Simulation summary

Calculations on AlB2-type titanium diboride with r²SCAN yield a centroid of the Ti-projected phonon DOS of 320 cm^-1 and a centroid of the B-projected phonon DOS of 674 cm^-1. Calculations on BaPr2ZnS5 in I4/mcm, no. 140 with r²SCAN yield a centroid of the Ba-projected phonon DOS of 72 cm^-1, a centroid of the Pr-projected phonon DOS of 110 cm^-1, a centroid of the Zn-projected phonon DOS of 159 cm^-1 and a centroid of the S-projected phonon DOS of 211 cm^-1.